DFT results

Zn2Sn2P3Sb (C2); MACE-MPA-0 (machine-learned potential); lowest zone-center optical phonon frequency (negative if imaginary): 67.91 1/cm
MgCuAgAl (F-43m); DFT-r2SCAN; optical absorption per unit volume of a small spherical particle in water between 400 and 700 nm: 8.6 μm²/μm³; optical absorption per unit volume of a small spherical particle in water between 700 and 1350 nm: 7.1 μm²/μm³
SrLuAgS3 (C2/m); DFT-r2SCAN; formation enthalpy: -1.84 eV atom⁻¹
InGaSb2(1 3 0) slab (Pmc21); r²SCAN+rVV10; specific surface energy: 0.53 J/m²
Ba10Cu5O17 (Immm), double counting: following, bands: r2scan, kelvin: 600; r²SCAN+DMFT at 600 K; smaller of the magnetic-ion shares of the valence and conduction band edge states in DMFT, taken as 0 when no gap exists or a wide band sets it: 0.00 %
NiGe (P63/mmc); DFT (LDA); electronic density of states near the Fermi level (within about 0.2 eV): 0.487 states/eV per atom; ⟨vF⟩: 6.771 10⁵ m/s
Ba2AlZrS5 (Cmc21); DFT-HSE06; computed band-gap energy: 0.00 eV
Ba3LaFe2O9 (P-3m1); r²SCAN+U; PDOS(EF) of barium 5d orbitals per eV per atom of Ba: 0.004; PDOS(EF) of lanthanum 5d orbitals per eV per atom of La: 0.046; PDOS(EF) of lanthanum 4f orbitals per eV per atom of La: 0.044; PDOS(EF) of iron 3d orbitals per eV per atom of Fe: 0.22; PDOS(EF) of oxygen 2p orbitals per eV per atom of O: 0.20